Compound	Symmetry	Method	Result
Sr2TaVO6	I4/m	r2SCAN+U	conventional cell volume 249.0 Å³; number of atoms in the cell 20; volume per atom 12.45 Å³
Ge2Sn2S3Te	Cm	PBEsol	conventional cell volume 374.6 Å³; number of formula units Z 2
FeAl (iron monoaluminide)	Pnma	SevenNet-0 (machine-learned potential)	conventional cell volume (8 atoms) 99.15 Å³
Pt2AuCu2Pd3	C2/m	SevenNet-l3i5 (machine-learned potential)	conventional cell volume 241.4 Å³; number of formula units Z 2
AuAgCd2Pb2	F222	PBE	conventional cell volume (Z = 4) 586.6 Å³
CdZnO2	P3m1	MACE-MPA-0 (machine-learned potential)	conventional cell volume (12 atoms) 175.2 Å³
NiCu7In4	P-3m1	AM05	conventional cell volume 171.9 Å³; number of atoms in the cell 12
HoCo2In	Pmma	r²SCAN	conventional cell volume 142.7 Å³; number of atoms in the cell 8; volume per atom 17.84 Å³